First-principles data

r²SCAN+rVV10 gives cubic ZrN a volume of the conventional unit cell (8 atoms) of 96.08 Å³.

SevenNet-0+D3(BJ) (machine-learned potential) predicts that Bi3SbTe6 (Pm, monoclinic) has a volume of the conventional unit cell of 329.8 Å³, a number of atoms in the cell of 10 and a volume per atom of 32.98 Å³.

mBEEF gives ordered Mg0.5Cd0.5S (R3m, rhombohedral) a volume of the conventional unit cell (hexagonal axes, 12 atoms) of 289.6 Å³.

r²SCAN+rVV10 gives RhOSe (P21/c) a volume of the conventional unit cell of 170.6 Å³, a number of atoms in the cell of 12 and a volume per atom of 14.22 Å³.

MACE-MPA-0 (machine-learned potential) predicts that K2SrCdNiS4 (Cm) has a volume of the conventional unit cell of 488.0 Å³ and a number of formula units Z of 2.

PET-MAD-S 1.6 (machine-learned potential) gives BaScGeH (P-6m2, hexagonal) a volume of the conventional unit cell of 91.72 Å³, a number of formula units Z of 1 and a volume per atom of 22.93 Å³.

r2SCAN gives AgBaOH (P4/nmm, tetragonal) a volume of the conventional unit cell (8 atoms) of 128.7 Å³.

r2SCAN predicts that Cs6PtI (Fm-3m) has a volume of the conventional unit cell (32 atoms) of 3014 Å³ and a volume per atom of 94.20 Å³.

PBEsol+D3(BJ) gives NaBSe2 (I-42d, tetragonal) a volume of the conventional unit cell of 297.0 Å³ and a number of atoms in the cell of 16.

rev-vdW-DF2 gives ordered Mo0.5W0.5S0.5Se1.5 (P3m1, trigonal) a volume of the conventional unit cell (6 atoms) of 119.3 Å³ and a volume per atom of 19.88 Å³.

vdW-DF3-opt2 predicts that Ca2PbBr6 (P-31m, trigonal) has a volume of the conventional unit cell of 297.2 Å³ and a number of formula units Z of 1.

PBEsol predicts that zinc-blende GaN (F-43m, cubic) has a volume of the conventional unit cell of 90.92 Å³ and a number of formula units Z of 4.

BEEF-vdW predicts that AgBi2Sb (Pmmm, orthorhombic) has a volume of the conventional unit cell (Z = 1) of 123.6 Å³.

r²SCAN+rVV10 gives Cs2CrU2S6 (C2/m) a volume of the conventional unit cell of 651.4 Å³, a number of formula units Z of 2 and a volume per atom of 29.61 Å³.

r2SCAN gives MnGaN2 (Pna21) a volume of the conventional unit cell (Z = 4) of 184.2 Å³.

MACE-MPA-0 (machine-learned potential) predicts that RhIr2 (P-3m1, trigonal) has a volume of the conventional unit cell (Z = 1) of 42.84 Å³.

r²SCAN+rVV10 predicts that (H3O)Cl·H2O (P21, monoclinic) has a volume of the conventional unit cell of 165.4 Å³, a number of formula units Z of 2 and a volume per atom of 10.34 Å³.

PBE gives YCoCu (Imma) a volume of the conventional unit cell of 193.4 Å³ and a number of atoms in the cell of 12.

r2SCAN predicts that Mg2Ir3Zn3 (Amm2, orthorhombic) has a volume of the conventional unit cell of 237.8 Å³, a number of atoms in the cell of 16 and a volume per atom of 14.86 Å³.

PBE gives Sc5InN6 (C2/m, monoclinic) a volume of the conventional unit cell of 282.9 Å³ and a number of formula units Z of 2.

r²SCAN+D4 predicts that Ta2O3BrCl3 (Cm, monoclinic) has a volume of the conventional unit cell (Z = 2) of 411.3 Å³ and a volume per atom of 22.85 Å³.

PET-OMat-S (machine-learned potential) gives Sc3Co2Pd (P4/mmm, tetragonal) a volume of the conventional unit cell of 97.45 Å³ and a number of formula units Z of 1.

MACE-MPA-0+D3(BJ) (machine-learned potential) predicts that As4Te4SeS (P2/m) has a volume of the conventional unit cell of 264.8 Å³ and a number of formula units Z of 1.

PET-OMat-S (machine-learned potential) gives Gd2Au2GaBi (P-6m2) a volume of the conventional unit cell (6 atoms) of 145.9 Å³.